Simulation summary

Q: What does DFT-PBEsol give for InNb<sub>2</sub>TiMg<sub>2</sub> in Cm (2 + 2 superlattice)?
A: The mean distance from Mg to its 12 nearest neighbours is 3.031 Å and the mean distance from Nb to its 12 nearest neighbours is 2.979 Å.